Calculated properties

compound & symmetry & method & result \\
\hline
rhombohedral BaIrAl$_{2}$ & R$\bar{3}$m, rhombohedral & r²SCAN & zz component of the Ba electric-field-gradient tensor in its principal axis system -14.1 ×10²¹ V/m²; barium electric field gradient (EFG) asymmetry parameter 0.00; absolute value of the nuclear quadrupole coupling constant of barium 80.5 MHz; highest ν$_{NQR}$(Ba) 40.3 MHz; zz component of the Al electric-field-gradient tensor in its principal axis system 4.71 ×10²¹ V/m²; aluminum electric field gradient (EFG) asymmetry parameter 0.00 \\
monoclinic Ag$_{2}$Sn$_{3}$Se$_{6}$ & C2/m, monoclinic & r²SCAN & zz component of the Ag electric-field-gradient tensor in its principal axis system 0.44 ×10²¹ V/m²; silver electric field gradient (EFG) asymmetry parameter 0.78 \\
tetragonal Nb$_{2}$Co$_{2}$Zn & P4/mbm, tetragonal & r²SCAN & zz component of the Nb electric-field-gradient tensor in its principal axis system 6.15 ×10²¹ V/m²; niobium electric field gradient (EFG) asymmetry parameter 0.80; absolute value of the nuclear quadrupole coupling constant of niobium 47.6 MHz; highest ν$_{NQR}$(Nb) 7.50 MHz; zz component of the Co electric-field-gradient tensor in its principal axis system 5.45 ×10²¹ V/m²; cobalt electric field gradient (EFG) asymmetry parameter 0.07 \\
orthorhombic CeYGa$_{3}$ & Cmcm, orthorhombic & r²SCAN & zz component of the Y electric-field-gradient tensor in its principal axis system 1.93 ×10²¹ V/m²; yttrium electric field gradient (EFG) asymmetry parameter 0.69 \\
monoclinic C$_{12}$H$_{11}$ClN$_{4}$O$_{2}$Pd & C2/m, monoclinic & r2SCAN+rVV10 & zz component of the O electric-field-gradient tensor in its principal axis system 20.9 ×10²¹ V/m²; oxygen electric field gradient (EFG) asymmetry parameter 0.08; absolute value of the nuclear quadrupole coupling constant of oxygen 12.9 MHz; highest ν$_{NQR}$(O) 3.87 MHz; zz component of the Cl electric-field-gradient tensor in its principal axis system 1.63 ×10²¹ V/m²; chlorine electric field gradient (EFG) asymmetry parameter 0.17 \\
monoclinic Y$_{4}$Mg$_{3}$Rh$_{2}$ & P2/m, monoclinic & r²SCAN & zz component of the Rh electric-field-gradient tensor in its principal axis system 9.33 ×10²¹ V/m²; rhodium electric field gradient (EFG) asymmetry parameter 0.77 \\
rhombohedral Ca$_{2}$LaPt$_{9}$ & R$\bar{3}$m, rhombohedral & r²SCAN & zz component of the Ca electric-field-gradient tensor in its principal axis system 0.14 ×10²¹ V/m²; calcium electric field gradient (EFG) asymmetry parameter 0.00; absolute value of the nuclear quadrupole coupling constant of calcium 0.141 MHz; highest ν$_{NQR}$(Ca) 0.030 MHz; zz component of the La electric-field-gradient tensor in its principal axis system 15.2 ×10²¹ V/m²; lanthanum electric field gradient (EFG) asymmetry parameter 0.00 \\
orthorhombic Ba$_{2}$RhPdBi$_{4}$ & Amm2, orthorhombic & r2SCAN+rVV10 & zz component of the Rh electric-field-gradient tensor in its principal axis system -0.46 ×10²¹ V/m²; rhodium electric field gradient (EFG) asymmetry parameter 0.91; zz component of the Pd electric-field-gradient tensor in its principal axis system 1.53 ×10²¹ V/m²; palladium electric field gradient (EFG) asymmetry parameter 0.65; absolute value of the nuclear quadrupole coupling constant of palladium 24.4 MHz; highest ν$_{NQR}$(Pd) 6.83 MHz \\